First-principles data

DFT (PBE) gives AlGaO3 (space group R32) a unit cell volume (hexagonal axes) of 282.6 Å³ and a number of atoms in the cell of 30.

optPBE-vdW predicts that MgMnSn (space group No. 129) has a unit cell volume of 122.5 Å³, a number of formula units Z of 2 and a volume per atom of 20.41 Å³.

PET-OMat-S (machine-learned potential) gives CuPt-ordered AlAs<sub>2</sub>Ga a unit cell volume (hexagonal axes) of 284.1 Å³ and a number of formula units Z of 3.

r2SCAN meta-GGA gives B<sub>4</sub>TaZr (space group No. 71) a unit cell volume (Z = 2) of 115.7 Å³.

r2SCAN meta-GGA predicts that C<sub>2</sub>SiZr (space group No. 160) has a unit cell volume (hexagonal axes, 12 atoms) of 160.3 Å³.

DFT (PBEsol) predicts that Ir<sub>3</sub>OTa<sub>2</sub>Ti<sub>3</sub> (space group No. 193) has a unit cell volume of 262.3 Å³ and a number of formula units Z of 2.

DFT (PBEsol) gives Zintl phase sodium thallide a unit cell volume of 413.3 Å³, a number of formula units Z of 8 and a volume per atom of 25.83 Å³.

r2SCAN meta-GGA gives CoFe<sub>4</sub>MnSb<sub>4</sub> (space group No. 82) a unit cell volume of 376.0 Å³ and a number of formula units Z of 2.

MACE-MPA-0 (machine-learned potential) gives Ni4AgIn (space group Cmmm) a unit cell volume (Z = 2) of 162.2 Å³.

r2SCANh predicts that CaGe<sub>2</sub>H<sub>4</sub>Sr<sub>5</sub> (space group No. 38) has a unit cell volume (24 atoms) of 590.9 Å³.

HSE06+D3 gives Bi2S3 (space group Pnma) a unit cell volume of 472.4 Å³, a number of atoms in the cell of 20 and a volume per atom of 23.62 Å³.

r2SCAN meta-GGA gives AmCuSe<sub>2</sub> (space group No. 156) a unit cell volume (4 atoms) of 95.88 Å³.

r2SCAN+SOC gives CaPt3B (space group P-6m2) a unit cell volume (5 atoms) of 77.14 Å³ and a volume per atom of 15.43 Å³.

rev-vdW-DF2 gives GeO<sub>2</sub>Sn (space group No. 129) a unit cell volume (8 atoms) of 129.1 Å³.

r2SCAN meta-GGA gives Nb<sub>2</sub>RhTa (space group No. 40) a unit cell volume of 272.5 Å³ and a number of atoms in the cell of 16.

CHGNet 0.3.0 (machine-learned potential) predicts that Al<sub>2</sub>O<sub>5</sub>Sr<sub>2</sub> (space group No. 123) has a unit cell volume (Z = 1) of 110.7 Å³ and a volume per atom of 12.30 Å³.